compound & symmetry & method & result \\
\hline
Cu2BeSnSe4 (copper beryllium tin selenide) & I-4 & HSE06 & unit cell volume (Z = 2) 347.7 Å³; volume per atom 21.73 Å³ \\
PrVP & Pnma & PBE & volume of the conventional unit cell 236.8 Å³; number of formula units Z 4 \\
Rb2PdSSe & Imm2 & PET-MAD-S 1.6 (machine-learned potential) & conventional cell volume (10 atoms) 278.5 Å³; volume per atom 27.85 Å³ \\
RaSn2O5 (radium tin oxide) & P-1 & HSE06 & cell volume V 270.6 Å³; number of formula units Z 2; volume per atom 16.91 Å³ \\
CuGePTe & R3m & LDA & volume of the unit cell (hexagonal axes) 268.6 Å³; number of formula units Z 3 \\
La2PtGe2 & I41/amd & r²SCAN & cell volume (40 atoms) 992.0 Å³ \\
In15Mo8SbO48 & Cmm2 & r²SCANh & conventional cell volume 1748 Å³; number of atoms in the cell 144 \\
intermetallic Co3Ag3Sn2 & Pmm2 & PET-OMat-S (machine-learned potential) & unit-cell volume (Z = 1) 130.4 Å³ \\
K2CdSiTe4 & C2 & r²SCAN+rVV10 & volume of the unit cell 573.8 Å³; number of formula units Z 2 \\
Sr2RuO5 (strontium ruthenium oxide) & Pnma & r²SCAN & unit-cell volume 424.6 Å³; number of atoms in the cell 32 \\
SiGe5Sb8 & Pm & MACE-MPA-0 (machine-learned potential) & conventional cell volume (14 atoms) 449.8 Å³; volume per atom 32.13 Å³ \\
Zr3Pt2N2 (zirconium platinum nitride) & R-3m & r²SCAN & volume of the conventional unit cell (hexagonal axes, Z = 3) 310.0 Å³ \\
intermetallic NiCu & Pm-3m & MACE-MPA-0 (machine-learned potential) & volume of the conventional unit cell 22.95 Å³; number of formula units Z 1; volume per atom 11.47 Å³ \\
Cs2CaCe2S6 (cesium calcium cerium sulfide) & C2/m & r²SCAN+rVV10 & volume of the unit cell 706.9 Å³; number of atoms in the cell 22 \\
RbB4CN3 & Pccn & r²SCAN & conventional cell volume 515.5 Å³; number of formula units Z 4; volume per atom 14.32 Å³ \\
CaPdRuGe2 (calcium palladium ruthenium germanide) & I-4m2 & rev-vdW-DF2 & conventional cell volume (10 atoms) 186.6 Å³ \\
SnSi3C2Ge2 & Pmm2 & r²SCAN & unit cell volume 131.8 Å³; number of atoms in the cell 8 \\
Cu3MoO6 (copper molybdenum oxide) & Pa-3 & r²SCAN & unit-cell volume 928.8 Å³; number of atoms in the cell 80 \\
intermetallic Ta3Fe2 & I4/mmm & PBEsol & unit cell volume 149.3 Å³; number of formula units Z 2 \\
intermetallic Rh3CuGa2 & P-3m1 & PBE & conventional cell volume (6 atoms) 81.78 Å³ \\
Li4CdN2 (lithium cadmium nitride) & R-3m & LDA & cell volume V (hexagonal axes) 219.7 Å³; number of formula units Z 3 \\
intermetallic TaMo & P4mm & PBEsol & volume of the conventional unit cell (6 atoms) 98.07 Å³ \\
Ba2NiTeO6 & P-3m1 & r²SCAN+U & cell volume (30 atoms) 413.4 Å³ \\
RuPtO4 (ruthenium platinum oxide) & Cmmm & SevenNet-0 (machine-learned potential) & unit cell volume 133.0 Å³; number of atoms in the cell 12 \\